DFT results

With DFT (r2SCAN), we obtain for Zn2O (Cmc21) a magnetic moment of 0.00 μB per formula unit. Calculations on magnesium zirconate (MgZrO₃) (R-3) with DFT (r2SCAN) yield a total magnetic moment of 0.00 μB/formula unit.